DFT results

GGA-PBEsol predicts that MgSSeZn (space group Pm) (biaxial ε_∥ = -0.8%, (001) plane) has a calculated band gap of 1.91 eV.